DFT results

Crystal	Space group	Method	Remark	Result
InAl4N5	Cmc21	HSE06 hybrid DFT	-	volume of the conventional unit cell 451.2 Å³; number of formula units Z 4
Ni4Ru3Al	#47	DFT (PBEsol)	-	cell volume (Z = 1) 95.05 Å³
Ta3Te4Se2	#12	r²SCAN+rVV10	-	unit-cell volume (Z = 2) 456.7 Å³; volume per atom 25.37 Å³
KTaI6	#12	rev-vdW-DF2	-	volume of the conventional unit cell (16 atoms) 664.2 Å³
YFe2C2	I4/mmm	DFT (PBEsol)	-	unit cell volume 109.6 Å³; number of atoms in the cell 10
orthorhombic iron tetraboride	-	DFT (PBEsol)	-	unit cell volume (Z = 2) 70.38 Å³; volume per atom 7.038 Å³
Mg3ZnO4	#74	rigid-ion Morse (force field)	-	cell volume V 301.1 Å³; number of formula units Z 4; volume per atom 9.410 Å³
Y2ZnNi3	#166	HISS	-	volume of the conventional unit cell (hexagonal axes) 289.9 Å³; number of formula units Z 3; volume per atom 16.11 Å³
Pb3Cd2S2Se3	#160	r2SCAN meta-GGA	-	unit cell volume (hexagonal axes) 768.3 Å³; number of formula units Z 3
Ca2PF	#166	r2SCAN meta-GGA	-	unit cell volume (hexagonal axes, 12 atoms) 250.6 Å³; volume per atom 20.88 Å³
Ti3TaCo12	#166	DFT-LDA	-	unit-cell volume (hexagonal axes) 516.6 Å³; number of atoms in the cell 48
Zr2TaVN4	#156	DFT-LDA	-	volume of the unit cell (Z = 1) 83.41 Å³
TaWGe2Si2	#8	PET-OMAD-S (machine-learned potential)	-	volume of the conventional unit cell (12 atoms) 175.6 Å³
CsRbPtH2	#160	DFT (PBEsol)	-	unit cell volume (hexagonal axes, 15 atoms) 431.6 Å³
LiZn2AlS4	#121	DFT (PBEsol)	-	volume of the unit cell (16 atoms) 308.3 Å³
Pb2SSe	#12	PET-OMat-S (machine-learned potential)	-	unit cell volume 456.4 Å³; number of atoms in the cell 16
Rb2GdScO4	#13	r2SCAN meta-GGA	-	cell volume V 258.4 Å³; number of formula units Z 2
Al2PAs	Pca21	HSE06 hybrid DFT	-	volume of the conventional unit cell 317.8 Å³; number of formula units Z 4; volume per atom 19.86 Å³
CoNiGeSi	#25	PET-OMat-S (machine-learned potential)	doubtful: it relaxed to a cell whose proportions differ from the given one's by over 8%	volume of the unit cell 49.04 Å³; number of atoms in the cell 4; volume per atom 12.26 Å³
CaHfF6	Fm-3m	M06-SX	-	volume of the conventional unit cell 621.5 Å³; number of atoms in the cell 32; volume per atom 19.42 Å³
Na3FeO3	#14	r²SCAN+U	-	volume of the conventional unit cell 378.0 Å³; number of atoms in the cell 28
WMo3S8	#25	GFN1-xTB (tight binding)	doubtful: it relaxed to a cell whose proportions differ from the given one's by over 8%	conventional cell volume 210.9 Å³; number of formula units Z 1; volume per atom 17.57 Å³
Ba2Se3	#2	PET-OMAD-S (machine-learned potential)	-	volume of the conventional unit cell 165.8 Å³; number of atoms in the cell 5
MgCoNi2C	#123	r2SCAN meta-GGA	-	conventional cell volume (Z = 1) 53.46 Å³; volume per atom 10.69 Å³